Calculated properties

[r²SCAN+rVV10] Rb2Mg3Cl8 [C2/m, monoclinic]: ΔE_hull = 37 meV/atom, cohesive energy per atom = 3.61 eV atom⁻¹, ρ_calc = 2.45 g/cm^3
[DFT-LDA] argon (Ar) [Pm-3n, cubic]: lowest zone-center optical phonon frequency (negative if imaginary) = 19.43 cm⁻¹
[r2SCAN meta-GGA] SrAgGa [P-6m2, hexagonal], (0001) facet, terminated by a half-occupied layer of Sr, with AgGa beneath: E_surf = 0.8 J m⁻²
[r2SCAN meta-GGA] Ca2FeNi3Ge4 [P-4m2, tetragonal]: Ca 3d projected DOS at the Fermi level (states/eV per Ca atom) = 0.30, Fe 3d projected DOS at the Fermi level (states/eV per Fe atom) = 0.98, Ni 3d projected DOS at the Fermi level (states/eV per Ni atom) = 0.45, Ge 4s projected DOS at the Fermi level (states/eV per Ge atom) = 0.026, Ge 4p projected DOS at the Fermi level (states/eV per Ge atom) = 0.36
[r2SCAN meta-GGA] CaDy3Ni6P6O2 [Pmma, orthorhombic]: shear modulus = 64 GPa, tensile modulus = 163 GPa
[r2SCAN meta-GGA] Sr2CaZn3Sn4 [P-4m2, tetragonal]: density of electronic states at εF = 0.20 per eV per atom
[r2SCAN meta-GGA] AgPbSbS3 [P21/c, monoclinic]: effective mass of electrons = 0.67 mₑ
[r2SCAN meta-GGA] Rh5PtZn6 [Cmmm, orthorhombic]: mean Bader charge on rhodium atoms = -0.45 e, mean Bader charge on platinum atoms = -0.77 e, mean Bader charge on zinc atoms = 0.51 e